Simulation summary

TiNbAl2 (P4/mmm)
functional: PBEsol
lowest zone-centre optic mode frequency (negative when imaginary): 239.3 cm⁻¹
linear CTE α_avg (300 K): 8.175 ×10⁻⁶ K⁻¹
Grüneisen parameter at 300 K: 1.444
isobaric heat capacity at 300 K: 91.76 J/(mol K)
entropy at 298.15 K: 100.96 J/(mol K)

orthorhombic cobalt monoboride (CoB) (Pnma, orthorhombic)
functional: r2SCAN
vibrational entropy at 50 K: 0.6 J/(mol K)
vibrational entropy at 100 K: 4.6 J/(mol K)
vibrational entropy at 200 K: 17.2 J/(mol K)
vibrational entropy at 298 K: 29.6 J/(mol K)
vibrational entropy at 600 K: 58.4 J/(mol K)
vibrational entropy at 1000 K: 82.2 J/(mol K)
lab value: standard entropy = 30.6 J/(mol K) (298 K)

hexagonal CaLaNi6Pd2B2 (P6/mmm, hexagonal)
functional: r2SCAN
E_hull: 42 meV/atom
cohesive energy per atom: 4.98 eV per atom
density of states at the Fermi energy: 0.34 per eV per atom
bare electronic specific heat coefficient γ: 9.7 mJ/(mol K²)
ρ: 7.87 g/cm^3

trigonal NbWMoS6 (P3m1, trigonal), -3% uniaxial deformation along [11-20]
functional: PBEsol+DMFT
remark: doubtful: differences from other cells or methods may come from unequal k-meshes, smearings or other settings
linear specific heat coefficient γ: 6.741 mJ/(mol K²)